scheelite-type NaSmMo2O8 (space group I-4, #82); DFT-HSE06; theoretical density: 5.18 g/cm^3; formation energy ΔEcp relative to the most competing phases: -32 meV per atom
Zn2AuSbO6 (space group P21/c, #14); r²SCAN+rVV10; theoretical density: 7.75 g/cm^3; formation energy ΔEcp relative to the most competing phases: 59 meV per atom; cohesive energy of the solid: 3.96 eV/atom
strontium nitride fluoride (space group Pnma, #62); DFT-r2SCAN; theoretical density: 4.62 g/cm^3; formation energy ΔEcp relative to the most competing phases: 31 meV per atom; cohesive energy of the solid: 4.36 eV/atom
ThScSn (space group P63/mmc, #194); DFT-r2SCAN; theoretical density: 8.42 g/cm^3; formation energy ΔEcp relative to the most competing phases: 8 meV per atom; cohesive energy of the solid: 5.01 eV/atom; density of states at the Fermi energy: 1.02 per eV per atom
ZrGaSn2 (space group I4/mmm, #139); DFT-r2SCAN; theoretical density: 7.660 g/cm^3; mean nearest-neighbour distance: 3.030 Å; length of lattice vector a: 4.286 Å; unit cell dimension c: 9.404 Å; average distance from the Sn site to its 12 nearest neighbors: 3.131 Å
MgZnTe2 (space group P-4m2, #115); r²SCAN+rVV10; theoretical density: 4.66 g/cm^3; formation energy ΔEcp relative to the most competing phases: 21 meV per atom; cohesive energy of the solid: 2.89 eV/atom
NbCrGe (space group P-62m, #189); DFT-PBEsol; theoretical density: 8.40 g/cm^3; density of states at the Fermi energy: 0.56 per eV per atom
La3PI3 (space group I4132, #214); r²SCAN+rVV10; theoretical density: 5.68 g/cm^3; formation energy ΔEcp relative to the most competing phases: -8 meV per atom; cohesive energy of the solid: 4.64 eV/atom; density of states at the Fermi energy: 0.59 per eV per atom
AgGaSnSiP4 (space group I-4, #82); DFT-r2SCAN; theoretical density: 4.36 g/cm^3; formation energy ΔEcp relative to the most competing phases: 46 meV per atom; cohesive energy of the solid: 3.58 eV/atom
amorphous Ge9Te80Se11; r²SCAN+rVV10 (remark: a learned potential made the glass); density (d): 5.466 g/cm^3; Young's modulus: 18.715 GPa; mean coordination number ⟨r⟩: 2.357; average bond distance: 2.732 Å; formation energy: 0.072 eV/atom
Bi2FeScO6 (space group P21); r²SCAN+U; theoretical density: 7.82 g/cm^3; formation energy ΔEcp relative to the most competing phases: 32 meV per atom
La3AuGa2 (space group P4/mmm, #123); DFT-r2SCAN; theoretical density: 7.760 g/cm^3; mean nearest-neighbour distance: 3.262 Å; length of lattice vector a: 3.699 Å; average distance from the Ga site to its 14 nearest neighbors: 3.491 Å
Cr2MoAg12 (space group I4/m); DFT-PBEsol; theoretical density: 10.15 g/cm^3; mean nearest-neighbour distance: 2.820 Å; length of lattice vector a: 6.383 Å; unit cell dimension c: 12.00 Å; average distance from the Ag site to its 12 nearest neighbors: 2.847 Å
Sc4S3 (space group R-3m, #166); DFT-r2SCAN; theoretical density: 3.45 g/cm^3; formation energy ΔEcp relative to the most competing phases: 27 meV per atom; cohesive energy of the solid: 5.35 eV/atom; density of states at the Fermi energy: 0.44 per eV per atom
amorphous As31Ge31S38; r²SCAN+rVV10 (remark: a learned potential made the glass); mass per unit volume: 3.84 g/cm^3
BaSrNiSbO6 (space group F-43m, #216), (001) biaxial strain, ε = -1%; DFT-r2SCAN; theoretical density: 6.757 g/cm^3; mean nearest-neighbour distance: 2.122 Å; distance from strontium to the closest atom in its first coordination shell: 2.776 Å; maximum first-shell bond length around strontium: 2.802 Å; (001) out-of-plane strain: 0.854 %
Pr2TeSe2 (space group I-42d, #122); r²SCAN+rVV10; theoretical density: 6.51 g/cm^3; formation energy ΔEcp relative to the most competing phases: 55 meV per atom
Na4AgCl6 (space group Cc); r²SCAN+rVV10; theoretical density: 2.71 g/cm^3; formation energy ΔEcp relative to the most competing phases: 51 meV per atom; cohesive energy of the solid: 3.08 eV/atom
GaB4As3PSb (space group P1, #1); DFT-r2SCAN; theoretical density: 5.212 g/cm^3; mean nearest-neighbour distance: 2.089 Å; length of lattice vector a: 5.022 Å; cell parameter along the b axis: 6.102 Å; unit cell dimension c: 6.115 Å; mean P–neighbor distance (3 nearest neighbors): 1.990 Å
Hf2ZrSi2 (space group Pmc21, #26); DFT-r2SCAN; theoretical density: 9.20 g/cm^3; formation energy ΔEcp relative to the most competing phases: 1 meV per atom; cohesive energy of the solid: 6.43 eV/atom; density of states at the Fermi energy: 0.68 per eV per atom
amorphous 73Ta2O5–27Y2O3 (mol%); r²SCAN+rVV10 (remark: a learned potential made the glass); density (d): 7.192 g/cm^3; Young's modulus: 92.937 GPa; average coordination number of the cations: 6.016; average bond distance: 2.078 Å; formation energy: -3.250 eV/atom
Bi12TeO20 (space group I23); DFT-PBEsol; theoretical density: 9.14 g/cm^3; formation energy ΔEcp relative to the most competing phases: 45 meV per atom
NaZnAl2N3 (space group P63/mmc, #194); DFT-r2SCAN; theoretical density: 3.51 g/cm^3; formation energy ΔEcp relative to the most competing phases: 245 meV per atom; cohesive energy of the solid: 4.19 eV/atom
Li6Al2Si (space group P-3m1); DFT-r2SCAN; theoretical density: 1.46 g/cm^3; formation energy ΔEcp relative to the most competing phases: 8 meV per atom; cohesive energy of the solid: 2.59 eV/atom; density of states at the Fermi energy: 0.21 per eV per atom
YGe3N3 (space group P6322, #182); DFT-r2SCAN; theoretical density: 4.94 g/cm^3; formation energy ΔEcp relative to the most competing phases: 224 meV per atom; cohesive energy of the solid: 4.72 eV/atom
Ba6Ag2Zn (space group Fmmm, #69); DFT-r2SCAN; theoretical density: 4.66 g/cm^3; formation energy ΔEcp relative to the most competing phases: 5 meV per atom; cohesive energy of the solid: 2.32 eV/atom; density of states at the Fermi energy: 1.00 per eV per atom
C10H6O2 (space group P-1, #2); HSE06+D3; theoretical density: 1.435 g/cm^3; mean nearest-neighbour distance: 1.178 Å; length of lattice vector a: 5.820 Å; cell parameter along the b axis: 7.378 Å; unit cell dimension c: 8.943 Å; average distance from the O site to its 2 nearest neighbors: 1.367 Å
LuSiB (space group P-6m2, #187); DFT-PBEsol; theoretical density: 8.66 g/cm^3; formation energy ΔEcp relative to the most competing phases: -4 meV per atom; density of states at the Fermi energy: 0.15 per eV per atom
EuRh2P2 (space group I4/mmm, #139); DFT-r2SCAN; theoretical density: 8.73 g/cm^3
Ta2ZnC (space group R-3m); DFT-r2SCAN; theoretical density: 12.85 g/cm^3; mean nearest-neighbour distance: 2.334 Å; length of lattice vector a: 3.091 Å; unit cell dimension c: 20.58 Å; average distance from the Ta site to its 3 nearest neighbors: 2.167 Å
ZnAlSiN3 (space group Cm, #8); DFT-r2SCAN; theoretical density: 4.36 g/cm^3; formation energy ΔEcp relative to the most competing phases: 48 meV per atom; cohesive energy of the solid: 5.16 eV/atom
SrV2H7 (space group C2/c, #15); DFT-r2SCAN; theoretical density: 3.35 g/cm^3; formation energy ΔEcp relative to the most competing phases: -20 meV per atom